DFT results

| Compound | Space group | Theory | Remark | Result |
|---|---|---|---|---|
| CdB2ZrS3O3 | #1 | MACE-MPA-0 (machine-learned potential) | - | cell volume (Z = 1) 174.8 Å³; volume per atom 17.48 Å³ |
| BaCdBi2 | #139 | r2SCAN | - | volume of the conventional unit cell 549.8 Å³; number of formula units Z 4 |
| ZrSn2S5Se | #156 | PET-OMat-S+D3(BJ) (machine-learned potential) | - | unit cell volume (Z = 1) 205.9 Å³ |
| InSe | #58 | AM05 | doubtful: it relaxed to a cell whose proportions differ from the given one's by over 8% | conventional cell volume 212.2 Å³; number of formula units Z 4; volume per atom 26.52 Å³ |
| scheelite-type YVO4 | - | PBEsol | - | unit cell volume 278.0 Å³; number of atoms in the cell 24; volume per atom 11.58 Å³ |
| GeSiS4 | I222 | HSE06 | - | cell volume V 391.1 Å³; number of atoms in the cell 12 |
| ordered In0.5Ga0.5P | #156 | MACE-MPA-0+D3(BJ) (machine-learned potential) | - | unit cell volume (4 atoms) 92.35 Å³ |
| KLaS2 | #166 | PBEsol | - | unit cell volume (hexagonal axes) 338.1 Å³; number of atoms in the cell 12; volume per atom 28.17 Å³ |